* Ta2AgS4 (P-3m1, #164): r²SCAN+rVV10 layer strain when freed 0.0 %, layer spacing in the crystal 13.03 Å, shortest contact between layers 3.51 Å